DFT results

r2SCAN0 run on alpha-trimanganese tetroxide finished: cell volume V = 310.2 Å³, number of atoms in the cell = 28
SevenNet-l3i5 (machine-learned potential) run on AuBa2KSb2 (P-6m2, No. 187) finished: cell volume V = 443.7 Å³, number of atoms in the cell = 12